crystal & symmetry & method & result \\
\hline
ordered CdS0.5Te0.5 & P3m1 & PET-OMAD-S (machine-learned potential) & volume of the conventional unit cell 117.0 Å³; number of atoms in the cell 4 \\
ordered Li4In2Al0.5Ga0.5As & C2/m & PBEsol & unit cell volume (32 atoms) 553.4 Å³; volume per atom 17.29 Å³ \\